Simulation summary

LaNiP (P63/mmc, hexagonal)
functional: DFT (r2SCAN)
vibrational entropy (50 K): 9.3 J/(mol K)
vibrational entropy (100 K): 33.3 J/(mol K)
vibrational entropy (200 K): 72.9 J/(mol K)
vibrational entropy (298 K): 99.9 J/(mol K)
vibrational entropy (600 K): 150.3 J/(mol K)
vibrational entropy (1000 K): 188.1 J/(mol K)

Ca11Fe2N10 (Cm, monoclinic)
functional: DFT (r2SCAN)
vibrational entropy (50 K): 28 J/(mol K)
vibrational entropy (100 K): 122 J/(mol K)
vibrational entropy (200 K): 334 J/(mol K)
vibrational entropy (298 K): 506 J/(mol K)
vibrational entropy (600 K): 862 J/(mol K)
vibrational entropy (1000 K): 1145 J/(mol K)

lithium bifluoride (LiHF2) (R-3m, rhombohedral)
functional: DFT (r2SCAN)
vibrational entropy (50 K): 2.8 J/(mol K)
vibrational entropy (100 K): 14.8 J/(mol K)
vibrational entropy (200 K): 42.8 J/(mol K)
vibrational entropy (298 K): 66.0 J/(mol K)
vibrational entropy (600 K): 117.6 J/(mol K)
vibrational entropy (1000 K): 162.4 J/(mol K)
expt.: standard entropy 17 cal/(mol K) (298 K)

Ru2O5 (C2/m, monoclinic)
functional: DFT (r2SCAN)
vibrational entropy (50 K): 6.3 J/(mol K)
vibrational entropy (100 K): 23.8 J/(mol K)
vibrational entropy (200 K): 71.4 J/(mol K)
vibrational entropy (298 K): 116.2 J/(mol K)
vibrational entropy (600 K): 217.7 J/(mol K)
vibrational entropy (1000 K): 301.7 J/(mol K)

Ca2InAlSe5 (Cmc21, orthorhombic)
functional: r2SCAN+rVV10
vibrational entropy (50 K): 44.1 J/(mol K)
vibrational entropy (100 K): 126.9 J/(mol K)
vibrational entropy (200 K): 250.2 J/(mol K)
vibrational entropy (298 K): 333.0 J/(mol K)
vibrational entropy (600 K): 485.1 J/(mol K)
vibrational entropy (1000 K): 598.5 J/(mol K)

La2Pd2O5 (P42/m)
functional: DFT (r2SCAN)
vibrational entropy (50 K): 14.4 J/(mol K)
vibrational entropy (100 K): 54.0 J/(mol K)
vibrational entropy (200 K): 135.0 J/(mol K)
vibrational entropy (298 K): 202.5 J/(mol K)
vibrational entropy (600 K): 342.9 J/(mol K)
vibrational entropy (1000 K): 453.6 J/(mol K)

BaCuScS3 (Cmcm)
functional: DFT (r2SCAN)
vibrational entropy (50 K): 19.2 J/(mol K)
vibrational entropy (100 K): 61.8 J/(mol K)
vibrational entropy (200 K): 137.4 J/(mol K)
vibrational entropy (298 K): 190.8 J/(mol K)
vibrational entropy (600 K): 291.0 J/(mol K)
vibrational entropy (1000 K): 366.6 J/(mol K)

K2V3O8 (P4bm, tetragonal)
functional: r2SCAN+U
vibrational entropy (50 K): 43 J/(mol K)
vibrational entropy (100 K): 110 J/(mol K)
vibrational entropy (200 K): 228 J/(mol K)
vibrational entropy (298 K): 317 J/(mol K)
vibrational entropy (600 K): 507 J/(mol K)
vibrational entropy (1000 K): 663 J/(mol K)

EuIrGe2 (Cmcm, orthorhombic)
functional: DFT (r2SCAN)
vibrational entropy (50 K): 24.8 J/(mol K)
vibrational entropy (100 K): 65.2 J/(mol K)
vibrational entropy (200 K): 123.2 J/(mol K)
vibrational entropy (298 K): 160.8 J/(mol K)
vibrational entropy (600 K): 228.8 J/(mol K)
vibrational entropy (1000 K): 279.6 J/(mol K)

stannite-type Cu2CdSnTe4
functional: r2SCAN+rVV10
vibrational entropy (50 K): 64.8 J/(mol K)
vibrational entropy (100 K): 152.8 J/(mol K)
vibrational entropy (200 K): 272.8 J/(mol K)
vibrational entropy (298 K): 348.8 J/(mol K)
vibrational entropy (600 K): 486.4 J/(mol K)
vibrational entropy (1000 K): 588.0 J/(mol K)

TiP2S8 (P-4n2)
functional: r2SCAN+rVV10
vibrational entropy (50 K): 31 J/(mol K)
vibrational entropy (100 K): 88 J/(mol K)
vibrational entropy (200 K): 199 J/(mol K)
vibrational entropy (298 K): 284 J/(mol K)
vibrational entropy (600 K): 458 J/(mol K)
vibrational entropy (1000 K): 594 J/(mol K)

rhombohedral chromium triiodide (CrI3)
functional: r2SCAN+U+rVV10
vibrational entropy (50 K): 33.2 J/(mol K)
vibrational entropy (100 K): 77.6 J/(mol K)
vibrational entropy (200 K): 136.8 J/(mol K)
vibrational entropy (298 K): 174.8 J/(mol K)
vibrational entropy (600 K): 243.2 J/(mol K)
vibrational entropy (1000 K): 294.0 J/(mol K)
expt.: CrI3 (P3121): standard entropy 199.6 J/(mol K) (298.15 K)